Simulation summary

tetragonal perovskite BaTiO3, Ba-site Zr, in the growth that favours it most
functional: r2SCAN with HSE06 band edges
remark: further charges may be stable; By its imaginary polar vibration the perfect crystal would distort at 0 K, and these numbers are for the undistorted form
formation energy with Fermi level at valence band top (charge +2): -5.04 eV
formation energy with Fermi level at valence band top (charge +1): -1.74 eV
formation energy with Fermi level at valence band top (charge 0): 1.57 eV